At the r²SCAN+U level, Cr(SO4)F (space group C2/c, no. 15) (at a temperature of 600 K) shows a phonon frequency at 50% of cumulative κ_lat (grain size 100 nm) of 98 cm^-1 and a phonon frequency at 90% of cumulative κ_lat (grain size 100 nm) of 408 cm^-1.

According to DFT-r2SCAN, Cu2AuAl (space group Pmmn, no. 59) (remark: metallic, and in good metals electrons carry most of the heat) has a ratio of bulk to shear moduli (K/G) of 3.14, a longitudinal sound velocity of 4.51 km s⁻¹, a shear wave velocity of 2.13 km s⁻¹, a mean sound velocity v_m of 2.40 km s⁻¹, a Debye characteristic temperature of 299 K and an amorphous limit of the lattice thermal conductivity of 0.86 W/mK.

According to DFT-r2SCAN, WAlO4 (space group C2/m, no. 12) has an incompressibility of 268 GPa.

According to TM, YTiNO2 (space group I212121, no. 24) has a formation enthalpy of -2.80 eV per atom.